Simulation summary

Crystal, Space group, Theory, Result
V5Si2P, I4/mcm, r2SCAN meta-GGA, interband ε2 (0.5 eV) 101; interband ε2 (0.75 eV) 44; interband ε2 (1 eV) 32; interband ε2 (1.25 eV) 25; interband ε2 (1.5 eV) 23; interband ε2 (2 eV) 21
Pt2SbS6, C2/m, r2SCAN+rVV10, interband ε2 (3 eV) 19; interband ε2 (5 eV) 8.5
TaV4W, F-43m, r2SCAN meta-GGA, interband ε2 (0.5 eV) 36; interband ε2 (0.75 eV) 47; interband ε2 (1 eV) 34; interband ε2 (1.25 eV) 33; interband ε2 (1.5 eV) 38; interband ε2 (2 eV) 42
Ca-Pt-Zn-Al compound Ca2Pt4ZnAl3, P-4m2, r2SCAN meta-GGA, interband ε2 (3 eV) 7.6; interband ε2 (5 eV) 6.1
Ca-La-Mg-Ag compound CaLaMg2Ag4, R-3m, r2SCAN meta-GGA, interband ε2 (3 eV) 4.3; interband ε2 (5 eV) 5.5
Mg-Hf-Pd-In compound MgHfPdIn, F-43m, r2SCAN meta-GGA, interband ε2 (3 eV) 8.6; interband ε2 (5 eV) 8.4
La-Ru-Rh-Pt compound La6Ru2RhPt, R3, r2SCAN meta-GGA, interband ε2 (0.5 eV) 44; interband ε2 (0.75 eV) 33; interband ε2 (1 eV) 29; interband ε2 (1.25 eV) 29; interband ε2 (1.5 eV) 26; interband ε2 (2 eV) 19
lanthanum cobalt silicide LaCo2Si, Cmcm, r2SCAN meta-GGA, interband ε2 (3 eV) 12; interband ε2 (5 eV) 7.0
SrYIn2, P4/mmm, r2SCAN meta-GGA, interband ε2 (0.5 eV) 14; interband ε2 (0.75 eV) 24; interband ε2 (1 eV) 21; interband ε2 (1.25 eV) 20; interband ε2 (1.5 eV) 22; interband ε2 (2 eV) 26
yttrium nickel silicide YNi3Si, P4mm, r2SCAN meta-GGA, interband ε2 (0.5 eV) 68; interband ε2 (0.75 eV) 62; interband ε2 (1 eV) 44; interband ε2 (1.25 eV) 32; interband ε2 (1.5 eV) 25; interband ε2 (2 eV) 19
V-Mn-Ru compound V3Mn2Ru, P4/mmm, r2SCAN meta-GGA, interband ε2 (3 eV) 24; interband ε2 (5 eV) 11
LaIr2Si2, I4/mmm, r2SCAN meta-GGA, interband ε2 (0.5 eV) 17; interband ε2 (0.75 eV) 22; interband ε2 (1 eV) 24; interband ε2 (1.25 eV) 18; interband ε2 (1.5 eV) 14; interband ε2 (2 eV) 14
C14 CaAl2, -, r2SCAN meta-GGA, interband ε2 (3 eV) 14; interband ε2 (5 eV) 5.1
SbTe3, P4/mmm, r2SCAN+rVV10, interband ε2 (3 eV) 1.6; interband ε2 (5 eV) 0.45
BaSr2CaNi, P4/mmm, r2SCAN meta-GGA, interband ε2 (3 eV) 4.9; interband ε2 (5 eV) 1.6
strontium scandium antimonide SrScSb, P4/nmm, r2SCAN+rVV10, interband ε2 (0.5 eV) 12; interband ε2 (0.75 eV) 13; interband ε2 (1 eV) 12; interband ε2 (1.25 eV) 12; interband ε2 (1.5 eV) 11; interband ε2 (2 eV) 5.5
Co3PtTe8, C2/m, r2SCAN+rVV10, interband ε2 (3 eV) 12; interband ε2 (5 eV) 7.2
La4SbP2O, Cmcm, r2SCAN+rVV10, interband ε2 (0.5 eV) 11; interband ε2 (0.75 eV) 6.2; interband ε2 (1 eV) 2.7; interband ε2 (1.25 eV) 3.7; interband ε2 (1.5 eV) 4.0; interband ε2 (2 eV) 6.3
Cs4RbCa3Br12, Im-3m, r2SCAN+rVV10, interband ε2 (3 eV) 0.00; interband ε2 (5 eV) 0.00
Y6SbP2Te3, C2/m, r2SCAN+rVV10, interband ε2 (0.5 eV) 41; interband ε2 (0.75 eV) 19; interband ε2 (1 eV) 6.6; interband ε2 (1.25 eV) 4.2; interband ε2 (1.5 eV) 5.7; interband ε2 (2 eV) 6.6
lanthanum nickel gold germanide LaNiAuGe2, I-4m2, r2SCAN meta-GGA, interband ε2 (3 eV) 10; interband ε2 (5 eV) 9.7
strontium tin nitride SrSnN, P4/nmm, r2SCAN meta-GGA, interband ε2 (0.5 eV) 8.5; interband ε2 (0.75 eV) 5.3; interband ε2 (1 eV) 4.5; interband ε2 (1.25 eV) 4.5; interband ε2 (1.5 eV) 2.9; interband ε2 (2 eV) 2.0
Ti2Pd3Au2, C2/m, r2SCAN meta-GGA, interband ε2 (0.5 eV) 45; interband ε2 (0.75 eV) 41; interband ε2 (1 eV) 35; interband ε2 (1.25 eV) 30; interband ε2 (1.5 eV) 26; interband ε2 (2 eV) 24
Ba2CuGe2Si, Fmmm, r2SCAN meta-GGA, interband ε2 (0.5 eV) 17; interband ε2 (0.75 eV) 24; interband ε2 (1 eV) 15; interband ε2 (1.25 eV) 12; interband ε2 (1.5 eV) 16; interband ε2 (2 eV) 14
lanthanum gallium antimonide LaGaSb2, P6/mmm, r2SCAN+rVV10, interband ε2 (0.5 eV) 94; interband ε2 (0.75 eV) 45; interband ε2 (1 eV) 33; interband ε2 (1.25 eV) 24; interband ε2 (1.5 eV) 22; interband ε2 (2 eV) 17
Ca3Cu2Ge3, Cmcm, r2SCAN meta-GGA, interband ε2 (0.5 eV) 26; interband ε2 (0.75 eV) 22; interband ε2 (1 eV) 14; interband ε2 (1.25 eV) 9.2; interband ε2 (1.5 eV) 10; interband ε2 (2 eV) 19
nickel phosphide Ni8P, I4/mmm, r2SCAN meta-GGA, interband ε2 (3 eV) 10; interband ε2 (5 eV) 6.5
Zr-Ta-Au compound Zr2TaAu, Pmmm, r2SCAN meta-GGA, interband ε2 (3 eV) 12; interband ε2 (5 eV) 11
scandium silicide Sc3Si5, Fdd2, r2SCAN meta-GGA, interband ε2 (3 eV) 17; interband ε2 (5 eV) 12
LaPdAuSn2, P21/m, r2SCAN meta-GGA, interband ε2 (0.5 eV) 45; interband ε2 (0.75 eV) 33; interband ε2 (1 eV) 20; interband ε2 (1.25 eV) 15; interband ε2 (1.5 eV) 16; interband ε2 (2 eV) 17
Sc-Cu-Au compound Sc3CuAu2, P4/mmm, r2SCAN meta-GGA, interband ε2 (0.5 eV) 77; interband ε2 (0.75 eV) 30; interband ε2 (1 eV) 12; interband ε2 (1.25 eV) 6.5; interband ε2 (1.5 eV) 6.2; interband ε2 (2 eV) 5.7
yttrium tin nitride Y3SnN2, P6_3/mmc, r2SCAN meta-GGA, interband ε2 (3 eV) 6.2; interband ε2 (5 eV) 7.2